{"compound": "CaGa", "space_group": "Cmcm", "method": "PET-MAD corrected by r2SCAN, by thermodynamic integration", "heat of fusion by a potential corrected by DFT [kJ/mol]": 28.4, "volume change on melting (DFT-corrected potential) [%]": 4.2, "temperature of fusion (T_fus) [K]": 1111}